DFT results

compound & space group & theory & result \\
\hline
rhombohedral Y$_{8}$SiTe$_{3}$Se$_{3}$ & R-3m, no. 166 & r2SCAN+rVV10 & shear modulus 38.2 GPa; Young's modulus 95.9 GPa; Poisson ratio 0.26; density 5.46 g/cm³; hydrostatic bulk modulus 65.4 GPa; universal anisotropy index 1.0 \\
trigonal Cd$_{2}$Cu$_{2}$Sr$_{3}$P$_{4}$ & P-3m1, no. 164 & DFT (r2SCAN) & energy above hull 17 meV/atom; cohesive energy 3.47 eV/atom; density 5.04 g/cm³ \\